Computed values

orthorhombic LaTaN2O [Pmc21, no. 26] by MACE-MPA-0 (machine-learned potential) => unit cell volume (Z = 2) 135.7 Å³, volume per atom 13.57 Å³
hexagonal CrAs2 [P63/mmc, no. 194] by MS2 => cell volume (Z = 2) 100.1 Å³, volume per atom 16.69 Å³
orthorhombic Pu2Pt [Pnma, no. 62] by PBEsol => cell volume (12 atoms) 276.5 Å³
Rb2BaCd2O4 [C2/m] by OFR2 => unit cell volume (18 atoms) 373.9 Å³, volume per atom 20.77 Å³